1. GaIrGe in F-43m: SevenNet-l3i5 (machine-learned potential) min. optical phonon freq. at Γ (imag. as negative) 139.6 cm^-1
2. SO2 in Aea2, at 3 GPa: rVV10 min. optical phonon freq. at Γ (imag. as negative) 92.10 cm^-1